Within Eliashberg theory (on r2SCAN's linear response, with PBEsol's spin-orbit correction), NbW₄ intermetallic (C2/m, no. 12) is found to have a Sommerfeld coefficient γ in r2SCAN, with any correction for spin-orbit coupling of 5.03 mJ/(mol K²), a superconducting temperature by anisotropic Eliashberg theory in r2SCAN, with any correction for spin-orbit coupling of 0.0 K, an electron-phonon coupling λ of 0.19, a superconducting temperature by isotropic Eliashberg theory in r2SCAN, with any correction for spin-orbit coupling of 0.0 K, a product of λ and the phonons' mean square energy in r2SCAN, with any correction for spin-orbit coupling of 91 meV² and a logarithmic mean energy of the phonons that couple in r2SCAN, with any correction for spin-orbit coupling of 19.6 meV.
Zr₃Mo₃P₂N (P6̄2m, no. 189) was studied in r2SCAN with the coupling to phonons, where its Sommerfeld coefficient γ in r2SCAN, with any correction for spin-orbit coupling equals 10.31 mJ/(mol K²).
Within r2SCAN with the coupling to phonons, Li2MgB4 (R-3m) (spin-orbit: if heavy) is found to have a Sommerfeld coefficient γ in r2SCAN, with any correction for spin-orbit coupling of 5.33 mJ/(mol K²).
TiTc2Si (Fm-3m) (spin-orbit: if heavy) was studied in r2SCAN with the coupling to phonons, where its Sommerfeld coefficient γ in r2SCAN, with any correction for spin-orbit coupling equals 15.05 mJ/(mol K²).